Simulation summary

Calculations on n-type conduction in orthorhombic SbN2F5 in No. 71 with HSE06 with spin–orbit coupling yield a thermoelectric power (TEP) at room temperature with doping of 1e+18 per cubic centimetre of -531 μV/K, a thermoelectric power (TEP) at room temperature with doping of 1e+19 per cubic centimetre of -334 μV/K, a thermoelectric power (TEP) at room temperature with doping of 1e+20 per cubic centimetre of -153 μV/K and a thermoelectric power (TEP) at room temperature with doping of 1e+21 per cubic centimetre of -46 μV/K.
With HSE06 with spin–orbit coupling, we obtain for n-type conduction in monoclinic Cu2Al2TeSe3 in No. 5 a thermoelectric power (TEP) at room temperature with doping of 1e+18 per cubic centimetre of -273 μV/K, a thermoelectric power (TEP) at room temperature with doping of 1e+19 per cubic centimetre of -107 μV/K and a thermoelectric power (TEP) at room temperature with doping of 1e+20 per cubic centimetre of -29 μV/K.
Calculations on n-type conduction in tetragonal Lu2MgGe2 in No. 127 with HSE06 with spin–orbit coupling yield a thermoelectric power (TEP) at room temperature with doping of 1e+18 per cubic centimetre of 3 μV/K, a thermoelectric power (TEP) at room temperature with doping of 1e+19 per cubic centimetre of 3 μV/K, a thermoelectric power (TEP) at room temperature with doping of 1e+20 per cubic centimetre of 4 μV/K and a thermoelectric power (TEP) at room temperature with doping of 1e+21 per cubic centimetre of 3 μV/K.
With HSE06 with spin–orbit coupling, we obtain for electrons in wurtzite GaAs in P63mc a thermoelectric power (TEP) at room temperature with doping of 1e+18 per cubic centimetre of -219 μV/K, a thermoelectric power (TEP) at room temperature with doping of 1e+19 per cubic centimetre of -118 μV/K and a thermoelectric power (TEP) at room temperature with doping of 1e+20 per cubic centimetre of -68 μV/K.